Calculated properties

1. Cs<sub>3</sub>ThNp<sub>2</sub>Se<sub>6</sub> (cesium thorium neptunium selenide) [C2/m, no. 12]: r²SCAN+rVV10 volume magnetization μ<sub>0M</sub> 0.25 T, Fermi-level spin polarization 40 %
2. SrIn<sub>2</sub>P<sub>2</sub> (strontium indium phosphide) [P6<sub>3</sub>/mmc, no. 194]: r²SCAN+rVV10 (remark: without LO-TO splitting) highest optical phonon frequency at Γ 288 cm⁻¹
3. SrMgS<sub>4</sub> (strontium magnesium sulfide) [I222, no. 23]: DFT-PBEsol lowest ω<sub>opt</sub>(Γ) (< 0 if imaginary) 93.77 cm⁻¹, average high-frequency dielectric constant 6.343, long-wavelength index of refraction (isotropic average) 2.518
4. ordered Hg<sub>0.5</sub>Zn<sub>0.5</sub>O [R-3m, no. 166]: r²SCAN + SOC (remark: The undoped crystal's own electrons and holes change the coefficient by 10 μV/K or more up to 10¹⁸ per cm³ at 900 K, and the second set's often at heavier doping and lower temperature too. Those values hang on the gap, and on giving electrons and holes the same relaxation time. r2SCAN usually makes a gap too narrow. HSE06 gives these bands a gap of 2.28 eV) intrinsic a-axis thermopower at 600 K -367 μV K⁻¹, intrinsic a-axis thermopower at 900 K -219 μV K⁻¹, c-axis Seebeck coefficient α<sub>c</sub> (undoped, T = 600 K) -567 μV K⁻¹, c-axis Seebeck coefficient α<sub>c</sub> (undoped, T = 900 K) -372 μV K⁻¹
5. DyCrO<sub>4</sub> (dysprosium chromate) [I4<sub>1</sub>22, no. 98]: r²SCAN+U energy separation between the spin-up and spin-down valence band maxima 2.10 eV, spin splitting between the conduction band edges 0.65 eV
6. K<sub>3</sub>Ca<sub>2</sub>OsO<sub>6</sub> (potassium calcium osmium oxide) [C2/m, no. 12]: DFT (r2SCAN) largest sphere-integrated spin magnetic moment 1.45 Bohr magnetons
7. Si2N2O [Cmc21], Al on Si's site next to a vacancy of N: PBE0 (remark: Al_Si–v_N(+2) can rearrange into a lower defect; Al_Si–v_N can rearrange into a lower defect; v_N(+3) can rearrange into a lower defect; v_N can rearrange into a lower defect) binding energy (positive if bound) for Al<sub>Si</sub><sup>-1</sup> + V<sub>N</sub><sup>+3</sup> → (Al<sub>Si</sub>-V<sub>N</sub>)<sup>+2</sup> 2.83 eV
8. Sc6IrAs2 [P-62m]: DFT (r2SCAN) plasma frequency 2.04 eV, RMS Fermi velocity 2.62 ×10⁵ m/s, resistivity–mean free path product (ρλ) 32.2 ×10⁻¹⁶ Ω m², plasma frequency along the direction where it is lowest 1.41 eV, plasma frequency along the direction where it is highest 2.92 eV, best-axis ρλ 15.9 ×10⁻¹⁶ Ω m²